Simulation summary

| Formula | Symmetry | Method | Remark | M<sub>tot</sub> per f.u. [μ_B] |
|---|---|---|---|---|
| Co3ZnC | Pm-3m | DFT (PBE) | other calculations of this phase find no net moment | 1.07 |
| BaSc<sub>5</sub>Ru<sub>4</sub> | P4/nmm | r2SCAN meta-GGA | the magnetic order is undecided | 0.18 |
| Rh<sub>2</sub>AlSi<sub>2</sub> | P-3m1 | r2SCAN meta-GGA | - | 0.00 |
| TiBr2 | P-3m1 | revPBE | in its own antiferromagnetic order | 0.00 |
| Ta<sub>3</sub>Fe<sub>2</sub>Cu | P4/mmm | MS-PBEl | another spin order may be lower | 2.08 |
| CdInAsS | R3m | HSE06+D3 | - | 0.00 |
| C2H5Cu2N5O5S | P21/c | r2SCAN+rVV10 | - | 0.00 |
| FePtCu<sub>2</sub> | P4mm | v2-sregTM | another spin order may be lower | 3.07 |
| Li<sub>8</sub>Hf<sub>3</sub>TiN<sub>8</sub> | P3m1 | r2SCAN meta-GGA | - | 0.00 |
| Au<sub>2</sub>AgGa | Pmma | DFT (PBEsol) | - | 0.00 |
| V<sub>2</sub>WCl<sub>7</sub> | Cm | r2SCAN+U | - | 0.00 |
| Ni<sub>3</sub>Fe | R-3m | WC | - | 4.24 |